DFT results

amorphous Al0.9La0.1O1.5 on GaN
functional: r2SCAN with hybrid band edges
remark: a learned potential made the glass
valence band discontinuity (barrier for holes): 1.343 eV